Compound	Space group	Method	T$_c$ (anisotropic Eliashberg, r2SCAN, any SOC correction included) [K]
NbO	Pm$\bar{3}$m	anisotropic Eliashberg theory in r2SCAN	3.2